With r2SCAN, we obtain for Sc3Co4Pd2In3 (I4/mmm) a cell volume V (Z = 2) of 384.7 Å³ and a volume per atom of 16.03 Å³.

With PBE, we obtain for monoclinic Tb2Fe14Ga3C2 (C2/m) a volume of the unit cell (42 atoms) of 536.8 Å³.

With PBEsol, we obtain for Heusler Co2MnSb a unit cell volume of 208.6 Å³, a number of atoms in the cell of 16 and a volume per atom of 13.04 Å³.

Calculations on trigonal Ge2Sb4Se3 (P-3m1) with r2SCAN+D4 yield a cell volume of 256.0 Å³ and a number of formula units Z of 1.

With r2SCAN, we obtain for tetragonal KTlBr2 (P4/mmm) a unit cell volume of 146.9 Å³, a number of formula units Z of 1 and a volume per atom of 36.73 Å³.

With SOGGA, we obtain for orthorhombic SeO2 (selenium(IV) oxide) (Fdd2) a cell volume V of 329.5 Å³ and a number of atoms in the cell of 24.

With PET-OMat-S (machine-learned potential), we obtain for Mn3AgAl4 (Pmmm) a volume of the unit cell of 111.1 Å³, a number of atoms in the cell of 8 and a volume per atom of 13.89 Å³.

Calculations on orthorhombic Ti4Ru2Fe4Ir2ZnGa3 (Fmm2) with MACE-MPA-0 (machine-learned potential) yield a cell volume (64 atoms) of 866.9 Å³.

With PBE, we obtain for α-antimony tritelluride a unit-cell volume (hexagonal axes) of 516.5 Å³, a number of atoms in the cell of 15 and a volume per atom of 34.43 Å³.

With vdW-DF, we obtain for Mo2P3 (P-6m2) a cell volume V (Z = 1) of 82.31 Å³ and a volume per atom of 16.46 Å³.

Calculations on triclinic La3AuS6 (P-1) with r2SCAN yield a unit-cell volume of 260.4 Å³ and a number of formula units Z of 1.

With LDA, we obtain for cubic CrIr3 (Pm-3m) a conventional cell volume (Z = 1) of 53.26 Å³ and a volume per atom of 13.31 Å³.

With PBE+D3(BJ), we obtain for monoclinic TiSnS2Se2 (P2/m) a conventional cell volume (6 atoms) of 131.7 Å³.

Calculations on β-Ge3N4 (P63/m) with PBEsol yield a volume of the conventional unit cell (Z = 2) of 173.3 Å³ and a volume per atom of 12.38 Å³.

Calculations on BaGeOS2 (P212121) with r2SCAN+rVV10 yield a volume of the conventional unit cell of 487.2 Å³ and a number of formula units Z of 4.

Calculations on cubic AuSbAs (P2_13) with PBEsol yield a volume of the conventional unit cell (12 atoms) of 266.8 Å³ and a volume per atom of 22.23 Å³.

With PET-MAD-S 1.6 (machine-learned potential), we obtain for Nb4GaC3 (P63/mmc) a volume of the unit cell of 207.8 Å³ and a number of formula units Z of 2.

Calculations on orthorhombic LaRu2CP (Cmcm) with PBEsol yield a unit cell volume (20 atoms) of 304.6 Å³ and a volume per atom of 15.23 Å³.

Calculations on trigonal Mo3S5Te (P3m1) with GFN1-xTB (tight binding) (remark: doubtful: it relaxed to a cell whose proportions differ from the given one's by over 8%) yield a unit cell volume (9 atoms) of 160.2 Å³.

With MACE-MPA-0 (machine-learned potential), we obtain for cubic Ca3Cu8 (Im-3m) a cell volume (Z = 4) of 761.9 Å³.

Calculations on trigonal Ga3SbAs2 (P3m1) with r2SCAN yield a conventional cell volume of 148.9 Å³ and a number of formula units Z of 1.

Calculations on trigonal Mg2Be4GaAl3N8 (P-3m1) with r2SCAN yield a cell volume V (36 atoms) of 321.8 Å³.

Calculations on tetragonal Sc2Ni2Sn (P4/mbm) with r2SCAN yield a unit cell volume (10 atoms) of 168.3 Å³.

Calculations on rhombohedral SrNiCuSi (R3m) with PBEsol yield a cell volume V (hexagonal axes, Z = 3) of 222.2 Å³.